Calculated properties

GGA-PBEsol predicts that tetragonal VRuCoGa [P4mm, tetragonal] has a conventional cell volume of 49.67 Å³ and a number of formula units Z of 1.